Simulation summary

[LDA] Ge2SiC [P-6m2]: unit cell volume (Z = 1) = 80.58 Å³
[r2SCAN+U] NaVO3 [Pm]: unit cell volume = 58.45 Å³, number of atoms in the cell = 5, volume per atom = 11.69 Å³
[MACE-MPA-0 (machine-learned potential)] HfSnS4 [I-4]: unit cell volume = 385.9 Å³, number of atoms in the cell = 12
[PET-OMat-S+D3(BJ) (machine-learned potential)] NaCuHgSiS4 [I-4]: unit cell volume = 338.2 Å³, number of formula units Z = 2
[PET-OMat-S (machine-learned potential)] Co3Si [Cmcm]: unit cell volume (16 atoms) = 171.4 Å³, volume per atom = 10.71 Å³
[r2SCAN] YScZnAl [F-43m]: unit cell volume (Z = 4) = 336.3 Å³
[r2SCAN] Ta4Si [P42/m]: unit cell volume (40 atoms) = 676.4 Å³, volume per atom = 16.91 Å³
[PBEsol] NbTi2W3N6 [P3m1]: unit cell volume (12 atoms) = 118.8 Å³
[PBEsol] LiZrIrPb [F-43m]: unit cell volume = 274.6 Å³, number of atoms in the cell = 16, volume per atom = 17.16 Å³
[r2SCAN] AuIrS2 [C2/c]: unit cell volume (16 atoms) = 298.6 Å³, volume per atom = 18.66 Å³
[LDA] In2Ga2AsSb2P [Pm]: unit cell volume = 215.0 Å³, number of atoms in the cell = 8, volume per atom = 26.88 Å³
[r2SCAN] TiTa2Mo [F-43m]: unit cell volume (16 atoms) = 271.0 Å³
[HSE06] Ta2RhRu [P4/mmm]: unit cell volume = 62.74 Å³, number of atoms in the cell = 4, volume per atom = 15.69 Å³
[r2SCAN] Cs2MgSi4 [F-43m]: unit cell volume (28 atoms) = 858.5 Å³
[PBEsol] LaZnPS [R-3m]: unit cell volume (hexagonal axes, Z = 6) = 535.1 Å³
[r2SCAN+U+rVV10] TiSn2O6 [P42/mnm]: unit cell volume (Z = 2) = 206.5 Å³